tetragonal Fe-Pt compound Fe4Pt (I4/m) | r²SCAN | volume-normalised absorption cross-section of a small spherical particle in water over 400–700 nm 16 μm²/μm³ | volume-normalised absorption cross-section of a small spherical particle in water over 700–1350 nm 4.6 μm²/μm³
rhombohedral MgPd6P (magnesium palladium phosphide) (R-3) | r²SCAN | volume-normalised absorption cross-section of a small spherical particle in water over 400–700 nm 21 μm²/μm³ | volume-normalised absorption cross-section of a small spherical particle in water over 700–1350 nm 6.9 μm²/μm³
hexagonal W5N6 (tungsten nitride) (P6_3/mcm) | r²SCAN | volume-normalised absorption cross-section of a small spherical particle in water over 400–700 nm 12 μm²/μm³ | volume-normalised absorption cross-section of a small spherical particle in water over 700–1350 nm 3.0 μm²/μm³
orthorhombic WPdB (tungsten palladium boride) (Cmcm) | r²SCAN | volume-normalised absorption cross-section of a small spherical particle in water over 400–700 nm 12 μm²/μm³ | volume-normalised absorption cross-section of a small spherical particle in water over 700–1350 nm 3.8 μm²/μm³
orthorhombic NiIrSi2 (nickel iridium silicide) (Pmc2_1) | r²SCAN | volume-normalised absorption cross-section of a small spherical particle in water over 400–700 nm 10 μm²/μm³ | volume-normalised absorption cross-section of a small spherical particle in water over 700–1350 nm 4.7 μm²/μm³
TiV2 (P63/mmc) | r²SCAN | volume-normalised absorption cross-section of a small spherical particle in water over 400–700 nm 11 μm²/μm³ | volume-normalised absorption cross-section of a small spherical particle in water over 700–1350 nm 3.4 μm²/μm³
Ca5Au6In (Immm) | r²SCAN | volume-normalised absorption cross-section of a small spherical particle in water over 400–700 nm 31 μm²/μm³ | volume-normalised absorption cross-section of a small spherical particle in water over 700–1350 nm 4.0 μm²/μm³
trigonal Y2ScP3 (yttrium scandium phosphide) (P-3m1) | r²SCAN | volume-normalised absorption cross-section of a small spherical particle in water over 400–700 nm 12 μm²/μm³ | volume-normalised absorption cross-section of a small spherical particle in water over 700–1350 nm 4.1 μm²/μm³
cubic Nb-Ru compound Nb15Ru (Pm-3m) | r²SCAN | volume-normalised absorption cross-section of a small spherical particle in water over 400–700 nm 12 μm²/μm³ | volume-normalised absorption cross-section of a small spherical particle in water over 700–1350 nm 4.1 μm²/μm³
cubic Sc-Ni-Cu-Al compound ScNiCuAl (F-43m) | r²SCAN | volume-normalised absorption cross-section of a small spherical particle in water over 400–700 nm 23 μm²/μm³ | volume-normalised absorption cross-section of a small spherical particle in water over 700–1350 nm 5.8 μm²/μm³
monoclinic Cu-Ag-Au compound Cu2Ag3Au8 (P2/m) | r²SCAN | volume-normalised absorption cross-section of a small spherical particle in water over 400–700 nm 30 μm²/μm³ | volume-normalised absorption cross-section of a small spherical particle in water over 700–1350 nm 1.6 μm²/μm³
tetragonal Mg-In-Ga compound MgIn2Ga (P4/mmm) | r²SCAN | volume-normalised absorption cross-section of a small spherical particle in water over 400–700 nm 4.2 μm²/μm³ | volume-normalised absorption cross-section of a small spherical particle in water over 700–1350 nm 0.90 μm²/μm³
cubic Er-Cu-Cd compound ErCu4Cd (F-43m) | r²SCAN | volume-normalised absorption cross-section of a small spherical particle in water over 400–700 nm 18 μm²/μm³ | volume-normalised absorption cross-section of a small spherical particle in water over 700–1350 nm 4.8 μm²/μm³
trigonal Li-Mg-Pd compound Li2Mg6Pd (P-3m1) | r²SCAN | volume-normalised absorption cross-section of a small spherical particle in water over 400–700 nm 14 μm²/μm³ | volume-normalised absorption cross-section of a small spherical particle in water over 700–1350 nm 4.5 μm²/μm³
orthorhombic La3Ag2Zn2Si4 (lanthanum silver zinc silicide) (Immm) | r²SCAN | volume-normalised absorption cross-section of a small spherical particle in water over 400–700 nm 14 μm²/μm³ | volume-normalised absorption cross-section of a small spherical particle in water over 700–1350 nm 6.6 μm²/μm³
Y2Pt9Zn (P4/mmm) | r²SCAN | volume-normalised absorption cross-section of a small spherical particle in water over 400–700 nm 9.9 μm²/μm³ | volume-normalised absorption cross-section of a small spherical particle in water over 700–1350 nm 5.7 μm²/μm³
ScZrTi (P-3m1) | r²SCAN | volume-normalised absorption cross-section of a small spherical particle in water over 400–700 nm 14 μm²/μm³ | volume-normalised absorption cross-section of a small spherical particle in water over 700–1350 nm 4.1 μm²/μm³
Y2MnAg (P4/mmm) | r²SCAN | volume-normalised absorption cross-section of a small spherical particle in water over 400–700 nm 27 μm²/μm³ | volume-normalised absorption cross-section of a small spherical particle in water over 700–1350 nm 6.9 μm²/μm³
monoclinic TaVS (tantalum vanadium sulfide) (P2_1/c) | r²SCAN | volume-normalised absorption cross-section of a small spherical particle in water over 400–700 nm 11 μm²/μm³ | volume-normalised absorption cross-section of a small spherical particle in water over 700–1350 nm 4.2 μm²/μm³
orthorhombic Sr-Au-Ga compound SrAuGa3 (Cmcm) | r²SCAN | volume-normalised absorption cross-section of a small spherical particle in water over 400–700 nm 17 μm²/μm³ | volume-normalised absorption cross-section of a small spherical particle in water over 700–1350 nm 4.8 μm²/μm³
La2Ag3InGa4 (P-4m2) | r²SCAN | volume-normalised absorption cross-section of a small spherical particle in water over 400–700 nm 17 μm²/μm³ | volume-normalised absorption cross-section of a small spherical particle in water over 700–1350 nm 6.3 μm²/μm³
tetragonal Y-Mg-Pd compound YMg4Pd5 (P4/mmm) | r²SCAN | volume-normalised absorption cross-section of a small spherical particle in water over 400–700 nm 31 μm²/μm³ | volume-normalised absorption cross-section of a small spherical particle in water over 700–1350 nm 3.8 μm²/μm³
cubic Pt-In-Bi compound PtInBi (F-43m) | r²SCAN | volume-normalised absorption cross-section of a small spherical particle in water over 400–700 nm 16 μm²/μm³ | volume-normalised absorption cross-section of a small spherical particle in water over 700–1350 nm 5.4 μm²/μm³
monoclinic Ca5Ge4 (calcium germanide) (C2/m) | r²SCAN | volume-normalised absorption cross-section of a small spherical particle in water over 400–700 nm 11 μm²/μm³ | volume-normalised absorption cross-section of a small spherical particle in water over 700–1350 nm 4.0 μm²/μm³
monoclinic La-Pd-Cu compound LaPdCu (C2/m) | r²SCAN | volume-normalised absorption cross-section of a small spherical particle in water over 400–700 nm 17 μm²/μm³ | volume-normalised absorption cross-section of a small spherical particle in water over 700–1350 nm 6.4 μm²/μm³
orthorhombic Sr3InAlSi2 (strontium indium aluminum silicide) (Imm2) | r²SCAN | volume-normalised absorption cross-section of a small spherical particle in water over 400–700 nm 12 μm²/μm³ | volume-normalised absorption cross-section of a small spherical particle in water over 700–1350 nm 4.7 μm²/μm³
cubic La-Pd-Sn compound La4Pd12Sn (Im-3m) | r²SCAN | volume-normalised absorption cross-section of a small spherical particle in water over 400–700 nm 11 μm²/μm³ | volume-normalised absorption cross-section of a small spherical particle in water over 700–1350 nm 6.1 μm²/μm³
hexagonal Zr5GeBi3 (P6_3/mcm) | r²SCAN | volume-normalised absorption cross-section of a small spherical particle in water over 400–700 nm 14 μm²/μm³ | volume-normalised absorption cross-section of a small spherical particle in water over 700–1350 nm 4.5 μm²/μm³
Ca3Pt4Ga2 (C2/m) | r²SCAN | volume-normalised absorption cross-section of a small spherical particle in water over 400–700 nm 23 μm²/μm³ | volume-normalised absorption cross-section of a small spherical particle in water over 700–1350 nm 6.2 μm²/μm³
hexagonal Mn2NiN (manganese nickel nitride) (P6_3/mmc) | r²SCAN | volume-normalised absorption cross-section of a small spherical particle in water over 400–700 nm 16 μm²/μm³ | volume-normalised absorption cross-section of a small spherical particle in water over 700–1350 nm 5.2 μm²/μm³
hexagonal V4InC2P (P-6m2) | r²SCAN | volume-normalised absorption cross-section of a small spherical particle in water over 400–700 nm 12 μm²/μm³ | volume-normalised absorption cross-section of a small spherical particle in water over 700–1350 nm 4.5 μm²/μm³
tetragonal ThPd2Si2 (thorium palladium silicide) (I4/mmm) | r²SCAN | volume-normalised absorption cross-section of a small spherical particle in water over 400–700 nm 20 μm²/μm³ | volume-normalised absorption cross-section of a small spherical particle in water over 700–1350 nm 7.1 μm²/μm³